Task: estimate the r2SCAN meta-GGA result for Gd1 Pd1 Zn1 [P$\bar{6}$2m].
Answer: intraband plasma frequency 2.79 eV, r.m.s. Fermi speed 3.03 ×10⁵ m/s, resistivity–mean free path product (ρλ) 21.0 ×10⁻¹⁶ Ω m², minimum plasma frequency 2.42 eV, Drude plasma energy (maximum over directions) 3.40 eV and ρ × λ (best axis) 15.3 ×10⁻¹⁶ Ω m²

Task: estimate the r2SCAN meta-GGA result for Cu1 Mn1 Ni2 [P4/mmm].
Answer: intraband plasma frequency 5.58 eV, r.m.s. Fermi speed 5.48 ×10⁵ m/s, resistivity–mean free path product (ρλ) 10.2 ×10⁻¹⁶ Ω m², minimum plasma frequency 5.38 eV, Drude plasma energy (maximum over directions) 5.68 eV and ρ × λ (best axis) 9.81 ×10⁻¹⁶ Ω m²

Q: What does r2SCAN meta-GGA give for La1 S3 Zr1 [Pnma]?
A: The intraband plasma frequency is 1.44 eV, the r.m.s. Fermi speed is 2.48 ×10⁵ m/s, the resistivity–mean free path product (ρλ) is 68.3 ×10⁻¹⁶ Ω m², the minimum plasma frequency is 0.35 eV, the Drude plasma energy (maximum over directions) is 2.09 eV and the ρ × λ (best axis) is 32.3 ×10⁻¹⁶ Ω m².

Task: estimate the r2SCAN meta-GGA result for Ca1 Ga1 In1 Pd2 [P4/nmm].
Answer: intraband plasma frequency 5.28 eV, r.m.s. Fermi speed 6.94 ×10⁵ m/s, resistivity–mean free path product (ρλ) 13.0 ×10⁻¹⁶ Ω m², minimum plasma frequency 4.79 eV, Drude plasma energy (maximum over directions) 5.51 eV and ρ × λ (best axis) 11.5 ×10⁻¹⁶ Ω m²

Task: estimate the r2SCAN meta-GGA result for Fe8 Nb3 Pt1 [P3m1].
Answer: intraband plasma frequency 2.17 eV, r.m.s. Fermi speed 1.52 ×10⁵ m/s, resistivity–mean free path product (ρλ) 17.6 ×10⁻¹⁶ Ω m², minimum plasma frequency 2.00 eV, Drude plasma energy (maximum over directions) 2.25 eV and ρ × λ (best axis) 16.4 ×10⁻¹⁶ Ω m²

Task: estimate the r²SCAN+rVV10 result for Y4BiSb2As [P2/m].
Answer: intraband plasma frequency 1.90 eV, r.m.s. Fermi speed 6.06 ×10⁵ m/s, resistivity–mean free path product (ρλ) 85.3 ×10⁻¹⁶ Ω m², minimum plasma frequency 1.78 eV, Drude plasma energy (maximum over directions) 2.10 eV and ρ × λ (best axis) 71.7 ×10⁻¹⁶ Ω m²

Q: What does r2SCAN meta-GGA give for SrYAu [P4/nmm]?
A: The intraband plasma frequency is 2.75 eV, the r.m.s. Fermi speed is 2.73 ×10⁵ m/s, the resistivity–mean free path product (ρλ) is 20.3 ×10⁻¹⁶ Ω m², the minimum plasma frequency is 1.83 eV, the Drude plasma energy (maximum over directions) is 3.11 eV and the ρ × λ (best axis) is 16.1 ×10⁻¹⁶ Ω m².

Q: What does r2SCAN meta-GGA give for Fe1 Ru1 Ti4 [Amm2]?
A: The intraband plasma frequency is 3.10 eV, the r.m.s. Fermi speed is 2.78 ×10⁵ m/s, the resistivity–mean free path product (ρλ) is 15.7 ×10⁻¹⁶ Ω m², the minimum plasma frequency is 2.04 eV, the Drude plasma energy (maximum over directions) is 3.95 eV and the ρ × λ (best axis) is 9.65 ×10⁻¹⁶ Ω m².

Task: estimate the r2SCAN meta-GGA result for B4 Hf1 V3 [Pmm2].
Answer: intraband plasma frequency 3.22 eV, r.m.s. Fermi speed 3.68 ×10⁵ m/s, resistivity–mean free path product (ρλ) 18.4 ×10⁻¹⁶ Ω m², minimum plasma frequency 2.44 eV, Drude plasma energy (maximum over directions) 3.90 eV and ρ × λ (best axis) 13.3 ×10⁻¹⁶ Ω m²

Q: What does r2SCAN meta-GGA give for Co1 Mn4 V5 [P4/mmm]?
A: The intraband plasma frequency is 3.46 eV, the r.m.s. Fermi speed is 3.48 ×10⁵ m/s, the resistivity–mean free path product (ρλ) is 16.5 ×10⁻¹⁶ Ω m², the minimum plasma frequency is 2.61 eV, the Drude plasma energy (maximum over directions) is 3.81 eV and the ρ × λ (best axis) is 14.1 ×10⁻¹⁶ Ω m².

Task: estimate the r²SCAN+rVV10 result for Br6 Eu2 Sn1 [R$\bar{3}$m].
Answer: intraband plasma frequency 0.37 eV, r.m.s. Fermi speed 1.29 ×10⁵ m/s, resistivity–mean free path product (ρλ) 745 ×10⁻¹⁶ Ω m², minimum plasma frequency 0.04 eV, Drude plasma energy (maximum over directions) 0.45 eV and ρ × λ (best axis) 500 ×10⁻¹⁶ Ω m²

Q: What does r²SCAN+rVV10 give for Nb2 S6 V1 [C2/m]?
A: The intraband plasma frequency is 1.36 eV, the r.m.s. Fermi speed is 1.79 ×10⁵ m/s, the resistivity–mean free path product (ρλ) is 58.2 ×10⁻¹⁶ Ω m², the minimum plasma frequency is 0.46 eV, the Drude plasma energy (maximum over directions) is 2.10 eV and the ρ × λ (best axis) is 24.6 ×10⁻¹⁶ Ω m².

Q: What does r2SCAN meta-GGA give for Ca3Ga11 [Immm]?
A: The intraband plasma frequency is 5.15 eV, the r.m.s. Fermi speed is 7.92 ×10⁵ m/s, the resistivity–mean free path product (ρλ) is 16.0 ×10⁻¹⁶ Ω m², the minimum plasma frequency is 4.32 eV, the Drude plasma energy (maximum over directions) is 5.69 eV and the ρ × λ (best axis) is 14.2 ×10⁻¹⁶ Ω m².

Task: estimate the r2SCAN meta-GGA result for Al1 Au1 Dy1 [Pnma].
Answer: intraband plasma frequency 3.52 eV, r.m.s. Fermi speed 4.36 ×10⁵ m/s, resistivity–mean free path product (ρλ) 18.7 ×10⁻¹⁶ Ω m², minimum plasma frequency 2.67 eV, Drude plasma energy (maximum over directions) 4.56 eV and ρ × λ (best axis) 10.9 ×10⁻¹⁶ Ω m²

Q: What does r2SCAN meta-GGA give for Ga1 Pd1 Sr1 Zn2 [Imm2]?
A: The intraband plasma frequency is 5.49 eV, the r.m.s. Fermi speed is 7.93 ×10⁵ m/s, the resistivity–mean free path product (ρλ) is 13.3 ×10⁻¹⁶ Ω m², the minimum plasma frequency is 4.82 eV, the Drude plasma energy (maximum over directions) is 5.79 eV and the ρ × λ (best axis) is 11.1 ×10⁻¹⁶ Ω m².

Q: What does r2SCAN meta-GGA give for As1 Mn1 Se1 [Pmn2$_1$]?
A: The intraband plasma frequency is 2.50 eV, the r.m.s. Fermi speed is 3.91 ×10⁵ m/s, the resistivity–mean free path product (ρλ) is 34.2 ×10⁻¹⁶ Ω m², the minimum plasma frequency is 2.10 eV, the Drude plasma energy (maximum over directions) is 2.75 eV and the ρ × λ (best axis) is 27.7 ×10⁻¹⁶ Ω m².

Task: estimate the r2SCAN meta-GGA result for Au9 Ba1 In2 [R$\bar{3}$m].
Answer: intraband plasma frequency 4.14 eV, r.m.s. Fermi speed 6.65 ×10⁵ m/s, resistivity–mean free path product (ρλ) 21.1 ×10⁻¹⁶ Ω m², minimum plasma frequency 3.87 eV, Drude plasma energy (maximum over directions) 4.62 eV and ρ × λ (best axis) 17.3 ×10⁻¹⁶ Ω m²

Q: What does r2SCAN meta-GGA give for Mn1 P2 Sr1 W1 [I$\bar{4}$m2]?
A: The intraband plasma frequency is 3.15 eV, the r.m.s. Fermi speed is 3.68 ×10⁵ m/s, the resistivity–mean free path product (ρλ) is 19.5 ×10⁻¹⁶ Ω m², the minimum plasma frequency is 2.11 eV, the Drude plasma energy (maximum over directions) is 3.56 eV and the ρ × λ (best axis) is 16.1 ×10⁻¹⁶ Ω m².

Q: What does r2SCAN meta-GGA give for B1 N1 Zr3 [Cmcm]?
A: The intraband plasma frequency is 3.10 eV, the r.m.s. Fermi speed is 3.25 ×10⁵ m/s, the resistivity–mean free path product (ρλ) is 18.3 ×10⁻¹⁶ Ω m², the minimum plasma frequency is 2.54 eV, the Drude plasma energy (maximum over directions) is 3.54 eV and the ρ × λ (best axis) is 15.4 ×10⁻¹⁶ Ω m².

Q: What does r2SCAN meta-GGA give for Ru5 Sn1 Ti4 [P4/mmm]?
A: The intraband plasma frequency is 3.05 eV, the r.m.s. Fermi speed is 6.01 ×10⁵ m/s, the resistivity–mean free path product (ρλ) is 33.8 ×10⁻¹⁶ Ω m², the minimum plasma frequency is 0.95 eV, the Drude plasma energy (maximum over directions) is 3.67 eV and the ρ × λ (best axis) is 23.4 ×10⁻¹⁶ Ω m².

Task: estimate the r2SCAN meta-GGA result for Au1 Mn5 Pd6 [Immm].
Answer: intraband plasma frequency 3.19 eV, r.m.s. Fermi speed 5.69 ×10⁵ m/s, resistivity–mean free path product (ρλ) 29.5 ×10⁻¹⁶ Ω m², minimum plasma frequency 3.07 eV, Drude plasma energy (maximum over directions) 3.26 eV and ρ × λ (best axis) 26.6 ×10⁻¹⁶ Ω m²